Compound & Space group & Functional & Result \\
\hline
tetragonal RbPt$_{2}$Be$_{2}$ & #139 & r²SCAN & cell volume V 194.6 Å³; number of formula units Z 2; volume per atom 19.46 Å³ \\
trigonal TaNbCN & #156 & GGA-PBEsol & cell volume V 44.33 Å³; number of atoms in the cell 4; volume per atom 11.08 Å³ \\
rhombohedral Rb$_{2}$TiW$_{3}$O$_{12}$ & #166 & r²SCAN & cell volume V (hexagonal axes, 54 atoms) 805.1 Å³ \\
tetragonal selenium trioxide & #114 & r²SCAN+D3(BJ) & cell volume V 467.5 Å³; number of formula units Z 8; volume per atom 14.61 Å³ \\
cubic NbAl & #198 & optPBE-vdW & cell volume V (Z = 4) 140.5 Å³ \\
orthorhombic FeNiSSe & #25 & rev-vdW-DF2 & cell volume V 68.95 Å³; number of atoms in the cell 4 \\
rhombohedral LuCo$_{3}$Pt$_{2}$Sb & #166 & GGA-PBE & cell volume V (hexagonal axes, 42 atoms) 656.9 Å³ \\
AgZn2AlS4 & I-42m & GGA-PBEsol & cell volume V 319.1 Å³; number of formula units Z 2; volume per atom 19.94 Å³ \\
tetragonal LiGeP$_{2}$ & #122 & GGA-PBEsol & cell volume V 324.0 Å³; number of formula units Z 4; volume per atom 20.25 Å³ \\
trigonal HgZn$_{3}$S$_{3}$Se & #156 & r²SCAN & cell volume V 174.8 Å³; number of formula units Z 1 \\
orthorhombic Fe$_{5}$Ir & #65 & r²SCAN & cell volume V 148.7 Å³; number of formula units Z 2 \\
tetragonal CoMnN$_{2}$ & #122 & r²SCAN & cell volume V 164.5 Å³; number of atoms in the cell 16 \\
tetragonal TiIrAgAl$_{6}$ & #99 & PET-OMat-S (machine-learned potential) & cell volume V (9 atoms) 168.3 Å³ \\
cubic Y$_{2}$BiTe & #227 & GGA-PBEsol & cell volume V 1872 Å³; number of atoms in the cell 64 \\
TaVRu2 & P4/mmm & GGA-PBEsol & cell volume V 57.25 Å³; number of atoms in the cell 4; volume per atom 14.31 Å³ \\
SiAsTe3 & P2/m & r²SCAN+rVV10 & cell volume V 357.9 Å³; number of atoms in the cell 10 \\
Pb6TeSe2S3 & C2/m & PET-OMAD-S (machine-learned potential) & cell volume V 668.8 Å³; number of atoms in the cell 24 \\
InGaTe3 & Cc & GGA-PBEsol & cell volume V 655.6 Å³; number of atoms in the cell 20 \\
MgLi2SiSSe3 & Cm & r²SCAN & cell volume V 360.0 Å³; number of formula units Z 2; volume per atom 22.50 Å³ \\
monoclinic gallium(II) sulfide & #12 & rev-vdW-DF2 & cell volume V 528.5 Å³; number of formula units Z 12 \\
Zr2Nb2Ta4Si3Ge & I4mm & GGA-PBEsol & cell volume V 412.1 Å³; number of atoms in the cell 24; volume per atom 17.17 Å³ \\
chalcopyrite ZGP & - & r²SCAN+rVV10 & cell volume V (Z = 4) 315.5 Å³ \\
trigonal GeSiC$_{2}$ & #156 & LDA & cell volume V 87.44 Å³; number of formula units Z 2; volume per atom 10.93 Å³ \\
trigonal zinc germanium nitride & #156 & TPSS & cell volume V (Z = 1) 47.03 Å³ \\